Calculations on CaLaCu3 (space group Cmcm) with r2SCAN yield an occupation n_5d per La atom of 2.4, a lanthanum 5d band centre (filled states only, Fermi level at zero) of -2.28 eV, an occupation n_4f per La atom of 0.2, a lanthanum 4f band centre (filled states only, Fermi level at zero) of -1.95 eV, an occupation n_3d per Cu atom of 9.8 and a copper 3d band centre (filled states only, Fermi level at zero) of -3.16 eV.
Calculations on intermetallic Zr₄RhCd (space group P4/mmm) with r2SCAN yield an occupation n_4d per Zr atom of 3.1, a zirconium 4d band centre (filled states only, Fermi level at zero) of -1.70 eV, an occupation n_4d per Rh atom of 8.3, a rhodium 4d band centre (filled states only, Fermi level at zero) of -3.02 eV, an occupation n_4d per Cd atom of 9.9 and a cadmium 4d band centre (filled states only, Fermi level at zero) of -9.05 eV.
With r2SCAN, we obtain for alpha-Bi₂Pd (space group C2/m) an occupation n_4d per Pd atom of 9.3, a palladium 4d band centre (filled states only, Fermi level at zero) of -3.31 eV, an occupation n_6s per Bi atom of 1.9, a bismuth 6s band centre (filled states only, Fermi level at zero) of -10.91 eV, an occupation n_6p per Bi atom of 3.1 and a bismuth 6p band centre (filled states only, Fermi level at zero) of -2.98 eV.
Calculations on C₇H₇CoNO₆ (space group C2/c) with r2SCAN+rVV10 yield an occupation n_2p per N atom of 3.2, a N 2p-band center vs. VBM (occupied states) of -5.37 eV, an occupation n_1s per H atom of 0.5, a H 1s-band center vs. VBM (occupied states) of -7.74 eV, an occupation n_3d per Co atom of 7.2 and a Co 3d-band center vs. VBM (occupied states) of -1.79 eV.
Calculations on BeRbAsO₄ (space group Pna2₁) with r2SCAN yield an occupation n_4p per Rb atom of 6.0, a Rb 4p-band center vs. VBM (occupied states) of -8.41 eV, an occupation n_4s per As atom of 0.5, an As 4s-band center vs. VBM (occupied states) of -8.50 eV, an occupation n_4p per As atom of 1.2 and an As 4p-band center vs. VBM (occupied states) of -4.70 eV.
With r2SCAN+rVV10, we obtain for C₇H₆N₄O₂ (space group P2₁/c) an occupation n_2p per C atom of 2.4, a C 2p-band center vs. VBM (occupied states) of -5.66 eV, an occupation n_1s per H atom of 0.6, a H 1s-band center vs. VBM (occupied states) of -5.62 eV, an occupation n_2p per O atom of 4.6 and an O 2p-band center vs. VBM (occupied states) of -3.22 eV.
With r2SCAN+rVV10, we obtain for C₂₆H₂₀MnN₁₀O₄S₂ (space group P1̄) an occupation n_3d per Mn atom of 5.2, a Mn 3d-band center vs. VBM (occupied states) of -1.87 eV, an occupation n_2p per C atom of 2.4, a C 2p-band center vs. VBM (occupied states) of -6.32 eV, an occupation n_2p per O atom of 4.5 and an O 2p-band center vs. VBM (occupied states) of -6.58 eV.
Calculations on Cs₄HgSb₂ (cesium mercury antimonide) (space group R3̄m) with r2SCAN+rVV10 yield an occupation n_5p per Sb atom of 4.6 and a Sb 5p-band center vs. VBM (occupied states) of -0.73 eV.
Calculations on NiIrSe4 (space group C2/m) with r2SCAN+rVV10 yield an occupation n_3d per Ni atom of 8.6, a nickel 3d band centre (filled states only, Fermi level at zero) of -2.60 eV, an occupation n_5d per Ir atom of 7.6, an iridium 5d band centre (filled states only, Fermi level at zero) of -2.87 eV, an occupation n_4p per Se atom of 4.3 and a selenium 4p band centre (filled states only, Fermi level at zero) of -3.63 eV.
Calculations on Ti(SO₄)₂·2H₂O (space group P2₁/c) with r2SCAN+rVV10 yield an occupation n_3d per Ti atom of 1.9, a Ti 3d-band center vs. VBM (occupied states) of -4.07 eV, an occupation n_1s per H atom of 0.4, a H 1s-band center vs. VBM (occupied states) of -7.14 eV, an occupation n_3p per S atom of 1.2 and a S 3p-band center vs. VBM (occupied states) of -6.01 eV.
Calculations on K₂ZrWN₄ (potassium zirconium tungsten nitride) (space group I4̄) with r2SCAN yield an occupation n_2p per N atom of 4.2 and a N 2p-band center vs. VBM (occupied states) of -1.97 eV.
Calculations on intermetallic Au₂Zn₂Sn (space group P4/mbm) with r2SCAN yield an occupation n_5p per Sn atom of 2.8 and a tin 5p band centre (filled states only, Fermi level at zero) of -3.84 eV.